DFT results

PBEsol gives delta′-NbN (P63/mmc, No. 194) (+1% (0001) biaxial strain) an ab-plane ρ × λ of 22.81 10⁻¹⁶ Ω m², a ρλ along the c-axis of 15.18 10⁻¹⁶ Ω m², a strain energy of 4.741 meV/atom and an average of the two in-plane principal stresses (tension taken as positive) of 7.146 GPa.
PBE gives a (001)-oriented surface of TaSi2 (I4/mmm, No. 139) (t_film = 12.2 Å) a calculated band gap E_g of 0.00 eV. Experimentally, bulk TaSi2 (P6222) has a band gap of 0 eV (a metal, no gap).
r2SCAN predicts that Li2WO3(TeO3) (R3, No. 146) has a ρ_calc of 5.74 g/cm³. Measurements on Li2WO3(TeO3) (P21/c) find a density of 5.729 g/cm³ (calculated from unit cell).
PET-OMAD-S (machine-learned potential) gives SrMg2Sb2 (C2/m, No. 12) an isotropic shear modulus μ (Hill approximation) of 25.43 GPa, an isotropic Young's modulus in the Voigt–Reuss–Hill (VRH) scheme of 62.49 GPa, a highest zone-center phonon frequency of the computed cell of 268.5 1/cm, a ν_H of 0.229, a longitudinal acoustic velocity (polycrystalline average) of 4.113 km s⁻¹ and a polycrystalline transverse sound velocity of 2.440 km s⁻¹.
HSE06 predicts that beta-NaS has a calculated band gap E_g of 2.37 eV.
PBEsol gives NbSi (Cmcm) a V/N of 15.1 Å3/atom.
PBEsol predicts that RbNi3HgS2 (R-3m) has a ρ_el-ph (T = 300 K, lowest-resistivity direction) of 6.40 micro-ohm cm, an electrical resistivity anisotropy ratio (max/min) of 378.87, a resistivity due to phonon scattering at 77 K, calculated with Ziman's formula of 1.46 micro-ohm cm, a temperature coefficient of the phonon-limited resistivity at 300 K of 0.37 % per K, a Drude transport lifetime τ_tr at T = 300 K of 54.3 fs and a PBEsol plasma energy of 3.06 eV.
PBEsol gives GaAl2N3 (I-4m2, No. 119) (remark: without LO-TO splitting) a highest-frequency Γ mode without LO–TO splitting of 765 1/cm.